Simulation summary

| Formula | Symmetry | Case | Functional | Remark | Result |
|---|---|---|---|---|---|
| CoSb2-type P<sub>2</sub>Rh | - | Ge<sub>P</sub>, site 4e at 0.34 0.62 0.13 | r²SCAN with HSE06 band edges | - | (0/-1) defect level above the top of the valence band 0.01 eV; (0/-1) defect level below the bottom of the conduction band 0.81 eV |
| Ge<sub>3</sub>Se<sub>2</sub>Te | P3m1, No. 156 | F<sub>Se</sub>, site 1c at 2/3 1/3 0.12 | r²SCAN+rVV10 with HSE06 band edges | further charges may be stable | (+1/-1) defect level above the top of the valence band 0.53 eV; (+1/-1) defect level below the bottom of the conduction band 0.16 eV |
| AgCdInSe<sub>3</sub> | Cm, No. 8 | Co<sub>In</sub> | r²SCAN+rVV10 with HSE06 band edges | - | (0/-1) defect level above the top of the valence band 0.18 eV; (0/-1) defect level below the bottom of the conduction band 0.55 eV |
| B<sub>4</sub>Ba<sub>2</sub>O<sub>11</sub>Sc<sub>2</sub> | C2/c, No. 15 | N<sub>O</sub>, site 4e at 0 0.58 0.25 | HSE06 | - | (+1/0) defect level above the top of the valence band 0.75 eV; (+1/0) defect level below the bottom of the conduction band 4.57 eV; (0/-1) defect level above the top of the valence band 2.08 eV; (0/-1) defect level below the bottom of the conduction band 3.23 eV |
| BiGaO<sub>6</sub>Te | P312, No. 149 | F<sub>O</sub> | r²SCAN with HSE06 band edges | - | (+1/-1) defect level above the top of the valence band 2.19 eV; (+1/-1) defect level below the bottom of the conduction band 1.39 eV |
| Ca<sub>5</sub>O<sub>6</sub>Zn | C2/m, No. 12 | O<sub>i</sub> | HSE06 | further charges may be stable | (+1/0) defect level above the top of the valence band 0.73 eV; (+1/0) defect level below the bottom of the conduction band 4.41 eV; (0/-2) defect level above the top of the valence band 3.22 eV; (0/-2) defect level below the bottom of the conduction band 1.92 eV |
| O<sub>9</sub>P<sub>2</sub>Th<sub>2</sub> | Cmce, No. 64 | F<sub>O</sub>, site 4a at 0 0 0 | HSE06 | - | (+1/0) defect level above the top of the valence band 5.99 eV; (+1/0) defect level below the bottom of the conduction band 0.96 eV |
| CuSScSe<sub>2</sub>Sr | Cmcm, No. 63 | Nd<sub>Sr</sub> | HSE06 | further charges may be stable; 4f levels left out | (+1/0) defect level above the top of the valence band 1.59 eV; (+1/0) defect level below the bottom of the conduction band 0.03 eV |
| cubic Mg<sub>2</sub>Sn | - | Mg<sub>i</sub> | r²SCAN with HSE06 band edges | further charges may be stable | (+2/+1) defect level above the top of the valence band 0.17 eV; (+2/+1) defect level below the bottom of the conduction band 0.03 eV; (+1/0) defect level above the top of the valence band 0.19 eV; (+1/0) defect level below the bottom of the conduction band 0.01 eV |
| A-La<sub>2</sub>O<sub>3</sub> | - | V<sub>La</sub>–F<sub>O</sub> | r2SCAN | the host may rearrange around F_O–v_La(+1); the host may rearrange around F_O–v_La(0); F_O–v_La can rearrange into a lower defect | (+1/0) defect level above the top of the valence band 0.33 eV |
| orthorhombic CaGeO<sub>3</sub> perovskite | - | Ge<sub>i</sub> | DD-RSH-CAM | further charges may be stable | (+4/+2) defect level above the top of the valence band 3.36 eV; (+4/+2) defect level below the bottom of the conduction band 1.81 eV; (+2/0) defect level above the top of the valence band 4.35 eV; (+2/0) defect level below the bottom of the conduction band 0.82 eV |
| BiSe<sub>2</sub> | C2/m, No. 12 | F<sub>Se</sub>, site 4i at 0.31 0 0.38 | DD-RSH-CAM | - | (+1/0) defect level above the top of the valence band 0.68 eV; (+1/0) defect level below the bottom of the conduction band 0.00 eV |